First-principles data

When radium silver oxide (RaAgO2) [P4/mmm, no. 123] is calculated with r2SCAN, the volume of the unit cell (Z = 1) is 71.40 Å³ and the volume per atom is 17.85 Å³.

When Cl8S [Cm, no. 8] is calculated with rev-vdW-DF2, the volume of the unit cell is 522.9 Å³ and the number of atoms in the cell is 18.

We ran r2SCAN on rock-salt InN [Fm-3m] and found that its volume of the unit cell (8 atoms) is 101.3 Å³.

When the Au-Pd-Sn compound AuPdSn [P4/nmm, no. 129] is calculated with PET-OMAD-S (machine-learned potential), the volume of the unit cell (Z = 2) is 110.9 Å³.